Computed values

amorphous TiZrYN (atomic ratio Ti:Zr:Y:N = 55:14:12:19) / r²SCAN (remark: a learned potential made the glass; some cells are partly ordered) / density of states N(EF): 0.91 per eV per atom / bare linear-in-T coefficient of the electronic specific heat: 2.5 ×10⁻⁴ k_B/K per atom
SrRh3B2 [No. 191] / r²SCAN / energy above the convex hull: 0.0 meV per atom / cohesive energy per atom: 5.69 eV per atom / electronic density of states at the Fermi level N(EF): 0.21 per eV per atom / bare linear specific-heat coefficient γb: 2.88 mJ/(mol K²) / density: 8.58 g cm⁻³
Nb5Rh6Pd [No. 71] / r²SCAN / energy above the convex hull: 39 meV per atom / cohesive energy per atom: 6.18 eV per atom / electronic density of states at the Fermi level N(EF): 0.89 per eV per atom / bare linear specific-heat coefficient γb: 25.1 mJ/(mol K²) / density: 10.71 g cm⁻³
Ti3Ru5P4 [No. 6] / r²SCAN / energy above the convex hull: 0.0 meV per atom / cohesive energy per atom: 5.90 eV per atom / electronic density of states at the Fermi level N(EF): 0.52 per eV per atom / bare linear specific-heat coefficient γb: 14.6 mJ/(mol K²) / density: 7.93 g cm⁻³
SnBi [No. 119] / r2SCAN+rVV10 / energy above the convex hull: 91 meV per atom / cohesive energy per atom: 2.92 eV per atom / electronic density of states at the Fermi level N(EF): 0.53 per eV per atom / bare linear specific-heat coefficient γb: 2.48 mJ/(mol K²) / density: 8.97 g cm⁻³ / energy of formation including the spin-orbit interaction: 0.105 eV per atom
CdSnSbAs [I212121] / r2SCAN+rVV10 / 50 K vibrational entropy: 32.8 J/(mol K) / 100 K vibrational entropy: 73.6 J/(mol K) / 200 K vibrational entropy: 132.0 J/(mol K) / 298 K vibrational entropy: 169.6 J/(mol K) / 600 K vibrational entropy: 238.0 J/(mol K) / 1000 K vibrational entropy: 288.4 J/(mol K)
La5Sb2As2 [No. 64] / r2SCAN+rVV10 / energy above the convex hull: 88 meV per atom / cohesive energy per atom: 5.08 eV per atom / electronic density of states at the Fermi level N(EF): 0.89 per eV per atom / bare linear specific-heat coefficient γb: 18.99 mJ/(mol K²) / density: 6.55 g cm⁻³ / energy of formation including the spin-orbit interaction: -1.433 eV per atom
Ca2Au15Sn2 [R-3m] / r²SCAN / energy above the convex hull: 35 meV per atom / cohesive energy per atom: 3.54 eV per atom / electronic density of states at the Fermi level N(EF): 0.33 per eV per atom / bare linear specific-heat coefficient γb: 14.8 mJ/(mol K²) / density: 14.14 g cm⁻³ / energy of formation including the spin-orbit interaction: -0.283 eV per atom
Pb2HgCrO6 [No. 2] / r2SCAN+rVV10 / Cv(50 K): 75 J/(mol K) / Cv(100 K): 121 J/(mol K) / Cv(200 K): 172 J/(mol K) / Cv(298 K): 199 J/(mol K) / Cv(600 K): 232 J/(mol K) / Cv(1000 K): 242 J/(mol K)
amorphous SiN:H (45 at.% Si, 15 at.% N and 40 at.% H, density 2.065 g/cm³) / r2SCAN+rVV10 (remark: a learned potential made the glass) / S_vib(300 K): 1.44 k_B per atom / zero-point vibrational energy (ZPVE): 139 meV per atom
CuSn with Ni on 3 of 10 Cu sites and Al on 5 of 10 Sn sites / r²SCAN (remark: it fails the test of stability) / relative formation volume: -3.18 % / heat of formation: -0.1205 eV/atom / ΔE vs. competing phases: 0.1703 eV/atom
Au3In / r²SCAN / relative formation volume: -6.77 % / heat of formation: -54.4 kJ/mol / ΔE vs. competing phases: 0.60 kJ/mol
Ba4AlGe3 [No. 25] / r²SCAN / energy above the convex hull: 33 meV per atom / cohesive energy per atom: 3.54 eV per atom / electronic density of states at the Fermi level N(EF): 0.28 per eV per atom / bare linear specific-heat coefficient γb: 5.28 mJ/(mol K²) / density: 4.82 g cm⁻³
YGeS [No. 139] / r²SCAN / energy above the convex hull: 74 meV per atom / cohesive energy per atom: 5.16 eV per atom / electronic density of states at the Fermi level N(EF): 0.31 per eV per atom / bare linear specific-heat coefficient γb: 2.16 mJ/(mol K²) / density: 5.11 g cm⁻³
Nb2PtAl3 [P3m1] / PBEsol+DMFT / Sommerfeld parameter γ: 10.992 mJ/(mol K²)
BaPdAg2 [No. 63] / r²SCAN / energy above the convex hull: 57 meV per atom / cohesive energy per atom: 3.28 eV per atom / electronic density of states at the Fermi level N(EF): 0.33 per eV per atom / bare linear specific-heat coefficient γb: 3.12 mJ/(mol K²) / density: 7.67 g cm⁻³
Co2PtSb6 [No. 162] / r²SCAN / energy above the convex hull: 95 meV per atom / cohesive energy per atom: 3.54 eV per atom / electronic density of states at the Fermi level N(EF): 0.48 per eV per atom / bare linear specific-heat coefficient γb: 10.26 mJ/(mol K²) / density: 8.89 g cm⁻³ / energy of formation including the spin-orbit interaction: -0.160 eV per atom
YCu11Ga [No. 12] / r²SCAN / energy above the convex hull: 29 meV per atom / cohesive energy per atom: 3.95 eV per atom / electronic density of states at the Fermi level N(EF): 0.35 per eV per atom / bare linear specific-heat coefficient γb: 10.7 mJ/(mol K²) / density: 8.35 g cm⁻³
Sr2Ca2Dy2NiAl2O11 [C2/m] / r2SCAN, harmonic / upper edge divided by lower edge of the lowest-frequency gap in the r2SCAN phonon spectrum (set to 1 without a gap): 1.02 / phonon zero-point energy computed with the r2SCAN functional: 63.5 meV per atom / r²SCAN-calculated S_vib at 298 K: 404 J/(mol K)
NbV2S6 [No. 12] / r2SCAN+rVV10 / energy above the convex hull: 56 meV per atom / cohesive energy per atom: 4.98 eV per atom / electronic density of states at the Fermi level N(EF): 0.44 per eV per atom / bare linear specific-heat coefficient γb: 9.27 mJ/(mol K²) / density: 3.76 g cm⁻³
Y2PtN2 [No. 139] / r²SCAN / Cv(50 K): 24.5 J/(mol K) / Cv(100 K): 54.5 J/(mol K) / Cv(200 K): 88.5 J/(mol K) / Cv(298 K): 104.0 J/(mol K) / Cv(600 K): 118.5 J/(mol K) / Cv(1000 K): 122.5 J/(mol K)
Sc3SnC [No. 221] / PET-OMAD-S (machine-learned potential) / directionally averaged linear coefficient of thermal expansion (CTE) at 300 K: 7.901 ppm/°C / Grüneisen parameter at 300 K: 1.233 / constant-pressure heat capacity (Cp) at 300 K: 108.35 J/(mol K) / S_298.15: 125.70 J/(mol K)
Li13Cr3Mn2Si10HF10 [No. 99] / r2SCAN, harmonic, at constant volume / constant-volume heat capacity at 298 K (r2SCAN, harmonic approximation): 784 J/(mol K)
CdInAsS [No. 160] / r2SCAN+rVV10 / 50 K vibrational entropy: 26.8 J/(mol K) / 100 K vibrational entropy: 61.6 J/(mol K) / 200 K vibrational entropy: 115.2 J/(mol K) / 298 K vibrational entropy: 151.2 J/(mol K) / 600 K vibrational entropy: 218.8 J/(mol K) / 1000 K vibrational entropy: 269.2 J/(mol K)
Li5Zr3S8 [No. 166] / r2SCAN, harmonic / upper edge divided by lower edge of the lowest-frequency gap in the r2SCAN phonon spectrum (set to 1 without a gap): 1 / phonon zero-point energy computed with the r2SCAN functional: 40.2 meV per atom / r²SCAN-calculated S_vib at 298 K: 434 J/(mol K)
Nb3RuMo4 [No. 123] / PBEsol+DMFT / Sommerfeld parameter γ: 21.288 mJ/(mol K²)
La4Zr3O12 [No. 2] / r²SCAN / Cv(50 K): 61 J/(mol K) / Cv(100 K): 169 J/(mol K) / Cv(200 K): 317 J/(mol K) / Cv(298 K): 386 J/(mol K) / Cv(600 K): 448 J/(mol K) / Cv(1000 K): 464 J/(mol K)
AgCu2F6 [No. 12] / r²SCAN / 50 K vibrational entropy: 23.4 J/(mol K) / 100 K vibrational entropy: 75.6 J/(mol K) / 200 K vibrational entropy: 172.8 J/(mol K) / 298 K vibrational entropy: 247.5 J/(mol K) / 600 K vibrational entropy: 393.3 J/(mol K) / 1000 K vibrational entropy: 505.8 J/(mol K)
VMn5Ga2 [No. 139] / r²SCAN / energy above the convex hull: 52 meV per atom / cohesive energy per atom: 3.50 eV per atom / electronic density of states at the Fermi level N(EF): 0.48 per eV per atom / bare linear specific-heat coefficient γb: 9.12 mJ/(mol K²) / density: 6.74 g cm⁻³
La2IrRh2Hg [C2/m] / PBEsol+DMFT (remark: doubtful: the result may have an error that comes from the set-up or the analysis) / Sommerfeld parameter γ: 11.976 mJ/(mol K²)
amorphous Al23.2Mg8.4Ti8.4O60 / r2SCAN+rVV10 (remark: a learned potential made the glass) / S_vib(300 K): 1.77 k_B per atom / zero-point vibrational energy (ZPVE): 84.4 meV per atom
Ca2Pt7Si12 [No. 147] / r²SCAN / energy above the convex hull: 118 meV per atom / cohesive energy per atom: 5.32 eV per atom / electronic density of states at the Fermi level N(EF): 0.26 per eV per atom / bare linear specific-heat coefficient γb: 13.0 mJ/(mol K²) / density: 8.68 g cm⁻³ / energy of formation including the spin-orbit interaction: -0.561 eV per atom